DFT results

r2SCAN meta-GGA run on CaCuAu in P-6m2, #187 finished: calculated bandgap energy = 0.00 eV
HSE06 hybrid DFT run on AuO in C2/c, #15 finished: calculated bandgap energy = 0.11 eV
HSE06 hybrid DFT run on SrGeTeO6 in P-31c, #163 finished: calculated bandgap energy = 5.14 eV
HSE06 hybrid DFT run on Y3NbO7 in Cmcm, #63 finished: calculated bandgap energy = 4.46 eV